## La2Rh3PdP4 (P-4m2)
r²SCAN results
mean atomic volume: 17.2 Å³ per atom

## Rb2Cu2TiS4 (P42/mcm), Er on Cu's site
r2SCAN with HSE06 band edges results
remark: further charges may be stable; 4f levels left out
(2+/0) defect level above the top of the valence band: 1.49 eV
(2+/0) defect level below the bottom of the conduction band: 1.15 eV